revPBE run on MgHgS2 (magnesium mercury sulfide) in P-4m2, under uniaxial strain of -3% in the [001] direction finished: calculated band gap = 1.31 eV
hybrid DFT (HSE06) run on 3R-cuprous aluminate finished: calculated band gap = 3.48 eV